Computed values

Ru2Ni3Al2Si3 (Amm2) by HSE -> conventional cell volume (20 atoms) 234.3 Å³
AuMg₂Ge (Pmmn) by r²SCAN -> volume of the conventional unit cell 144.0 Å³, number of formula units Z 2, volume per atom 18.00 Å³
calcium indate (Pnma) by r²SCANh -> cell volume 349.2 Å³, number of formula units Z 4
PbAl₄Ni (P4/mmm) by HSE -> unit cell volume 115.1 Å³, number of formula units Z 1, volume per atom 19.18 Å³
CuNa₂CsO₂ (I4/mmm) by AM05 -> cell volume (Z = 2) 214.1 Å³
IrY (P6₃/mmc) by PBEsol+U -> unit cell volume (4 atoms) 89.06 Å³
Ge₂ScGaTe₅ (P3m1) by DFT-LDA -> conventional cell volume (9 atoms) 238.2 Å³
SnLi₈GeO₈ (Amm2) by LDA+U -> volume of the conventional unit cell 353.4 Å³, number of atoms in the cell 36
SrP₆ (Pm3̄m) by PET-OMat-S (machine-learned potential) -> cell volume (Z = 1) 199.1 Å³
InPd₃C (Pm3̄m) by SevenNet-l3i5 (machine-learned potential) -> volume of the unit cell 75.14 Å³, number of atoms in the cell 5
SnSi₃O₆ (R3) by rev-vdW-DF2 -> cell volume V (hexagonal axes) 394.4 Å³, number of atoms in the cell 30
Ga₃InSe₅ (P1) by r²SCAN+rVV10 -> cell volume (Z = 2) 479.0 Å³
MgCdGe2P4 (I-4) by r²SCAN -> cell volume V 355.8 Å³, number of atoms in the cell 16
neodymium orthoferrite (Pnma) by revPBE+D3 -> volume of the unit cell 239.2 Å³, number of formula units Z 4
ZrHfSiBr₂ (P3m1) by r²SCAN+rVV10 -> conventional cell volume (Z = 1) 118.6 Å³
Ag2CdSiSe4 (C2) by GGA-PBEsol -> volume of the conventional unit cell (Z = 2) 400.3 Å³